DFT results

Formula & Space group & Method & Result \\
\hline
MgIn2 & P2/m & r2SCAN meta-GGA & ħω_p (intraband, unscreened) 8.45 eV; lowest principal unscreened plasma frequency 8.22 eV; lowest plasmon energy 11.35 eV; plasmonic quality factor −ε1/ε2 at 633 nm 2.2; solar absorptance of an opaque sample 12 %; visible light transmittance of a 10 nm film 14 % \\
BaCaCu2Si2 & P-3m1 & r2SCAN meta-GGA & ħω_p (intraband, unscreened) 4.77 eV; lowest principal unscreened plasma frequency 2.33 eV; lowest plasmon energy 3.00 eV; transparency window width above the plasmon energy 0.00 eV; plasmonic quality factor −ε1/ε2 at 633 nm 0.57; solar absorptance of an opaque sample 42 % \\